First-principles data

According to PET-MAD corrected by optB86b-vdW, by thermodynamic integration, alpha-AuSe (space group C2/m) has a heat of fusion by a potential corrected by DFT of 31.0 kJ/mol, a solid-to-liquid volume change predicted by a DFT-corrected ML potential of -2.7 % and a m.p. of 761 K. According to DFT (r2SCAN), Cu2O3 (space group Fdd2) has a heat capacity at constant volume (50 K) of 10.5 J/(mol K), a heat capacity at constant volume (100 K) of 33.0 J/(mol K), a heat capacity at constant volume (200 K) of 69.0 J/(mol K), a heat capacity at constant volume (298 K) of 91.0 J/(mol K), a heat capacity at constant volume (600 K) of 114.5 J/(mol K) and a heat capacity at constant volume (1000 K) of 121.0 J/(mol K). At the PBEsol+DMFT level, IrRu (space group I4₁/amd, #141) shows a Sommerfeld coefficient of 4.662 mJ/(mol K²). According to DFT (r2SCAN), Ni₃RuSi₂ (space group Pmc2₁, #26) has an energy above the ground-state hull of 0.0 meV atom⁻¹, a cohesive energy of 5.47 eV atom⁻¹, a density of states at the Fermi energy of 0.35 per eV per atom, a bare electronic specific heat coefficient γ of 4.98 mJ/(mol K²) and a mass density of 8.07 g/cm³. At the r2SCAN+U level, Sr₂ZnFeO₆ (space group Fm3̄m, #225) shows an energy above the ground-state hull of 79 meV atom⁻¹, a density of states at the Fermi energy of 0.45 per eV per atom, a bare electronic specific heat coefficient γ of 10.6 mJ/(mol K²) and a mass density of 5.61 g/cm³. At the DFT (r2SCAN) level, Mg2Sc6C (space group Fm-3m) shows a softest optical mode frequency at q = 0 (negative if unstable) of 55.45 cm-1, a mean linear thermal expansivity at 300 K of 9.120 ppm/°C, a heat-capacity-weighted average of the mode Grüneisen parameters at 300 K of 0.984, a Cp at 300 K of 210.24 J/(mol K) and a S(298.15 K) of 252.09 J/(mol K). At the DFT (r2SCAN) level, Sc2MgHf (space group R-3m) shows an energy above the ground-state hull of 49 meV atom⁻¹, a cohesive energy of 4.01 eV atom⁻¹, a density of states at the Fermi energy of 0.72 per eV per atom, a bare electronic specific heat coefficient γ of 6.76 mJ/(mol K²), a mass density of 5.13 g/cm³ and a ΔEf with SOC of 0.024 eV atom⁻¹. At the PBEsol+DMFT level, Hf₃RuC₂N₂ (space group R3̄m, #166) (on the lattice of Hf3TaC2N2) shows a Sommerfeld coefficient of 7.152 mJ/(mol K²). At the PBEsol+DMFT level, NbWCo10 (space group P312) shows a Sommerfeld coefficient of 88.36 mJ/(mol K²). According to DFT (r2SCAN), LuCu₂O₄ (space group I4₁/a, #88) has a heat capacity at constant volume (50 K) of 18.9 J/(mol K), a heat capacity at constant volume (100 K) of 53.9 J/(mol K), a heat capacity at constant volume (200 K) of 106.4 J/(mol K), a heat capacity at constant volume (298 K) of 135.1 J/(mol K), a heat capacity at constant volume (600 K) of 162.4 J/(mol K) and a heat capacity at constant volume (1000 K) of 170.1 J/(mol K). At the DFT (r2SCAN) level, CuTh₂(PO₄)₃ (space group C2/c, #15) shows a vibrational entropy S_vib at T = 50 K of 34 J/(mol K), a vibrational entropy S_vib at T = 100 K of 106 J/(mol K), a vibrational entropy S_vib at T = 200 K of 239 J/(mol K), a vibrational entropy S_vib at T = 298 K of 349 J/(mol K), a vibrational entropy S_vib at T = 600 K of 594 J/(mol K) and a vibrational entropy S_vib at T = 1000 K of 803 J/(mol K). At the PBEsol+DMFT level, Ni₃AgN (space group Pm3̄m, #221) (+1.5% biaxial strain in the (001) plane) shows a Sommerfeld coefficient of 29.565 mJ/(mol K²). At the PBEsol+DMFT level, the Mg₂RhSi(101̄0) surface (space group P6₃/mmc, #194) (3.6 Å film) shows a Sommerfeld coefficient of 3.412 mJ/(mol K²). According to DFT (r2SCAN), TaMn₃ (space group P3m1, #156) has a cohesive energy of 4.45 eV atom⁻¹, a density of states at the Fermi energy of 0.62 per eV per atom, a bare electronic specific heat coefficient γ of 5.84 mJ/(mol K²), a mass density of 10.23 g/cm³ and a ΔEf with SOC of -0.048 eV atom⁻¹. According to DFT (r2SCAN), V₂NiSi₂ (space group C2/m, #12) has an energy above the ground-state hull of 86 meV atom⁻¹, a cohesive energy of 5.17 eV atom⁻¹, a density of states at the Fermi energy of 0.28 per eV per atom, a bare electronic specific heat coefficient γ of 3.35 mJ/(mol K²) and a mass density of 5.64 g/cm³. According to DFT (r2SCAN), MnRh₅ (space group Amm2, #38) has an energy above the ground-state hull of 53 meV atom⁻¹, a cohesive energy of 5.18 eV atom⁻¹, a density of states at the Fermi energy of 1.38 per eV per atom, a bare electronic specific heat coefficient γ of 19.50 mJ/(mol K²) and a mass density of 11.48 g/cm³.